{"formula": "PbN3I", "sg": "P21/m", "xc": "DFT-PBEsol", "S-wave velocity of the polycrystalline material [km/s]": 1.500, "Debye temperature from elastic constants [K]": 184.7}
{"formula": "Nb₃V₂Zn", "sg": "No. 65", "xc": "PET-OMAD-S (machine-learned potential)", "S-wave velocity of the polycrystalline material [km/s]": 2.150, "Debye temperature from elastic constants [K]": 290.7}
{"formula": "Li₂HgSiSe₄", "sg": "No. 39", "xc": "PET-OMAD-S (machine-learned potential)", "S-wave velocity of the polycrystalline material [km/s]": 1.615, "Debye temperature from elastic constants [K]": 187.3}
{"formula": "Li₃Sc₃Ag₃Al₂Ga", "sg": "No. 44", "xc": "MACE-MPA-0 (machine-learned potential)", "S-wave velocity of the polycrystalline material [km/s]": 2.667, "Debye temperature from elastic constants [K]": 344.0}
{"formula": "Rh₂CoAl₃", "sg": "No. 123", "xc": "DFT-PBEsol", "S-wave velocity of the polycrystalline material [km/s]": 3.890, "Debye temperature from elastic constants [K]": 554.3}
{"formula": "Ba₄YLu₃O₁₀", "sg": "No. 5", "xc": "DFT-PBEsol", "S-wave velocity of the polycrystalline material [km/s]": 2.552, "Debye temperature from elastic constants [K]": 326.0}
{"formula": "MnAl₅Cd", "sg": "No. 40", "xc": "PET-OMat-S (machine-learned potential)", "S-wave velocity of the polycrystalline material [km/s]": 3.208, "Debye temperature from elastic constants [K]": 417.8}
{"formula": "Pd₂NiIn", "sg": "No. 123", "xc": "DFT-HSE06", "S-wave velocity of the polycrystalline material [km/s]": 2.319, "Debye temperature from elastic constants [K]": 311.6}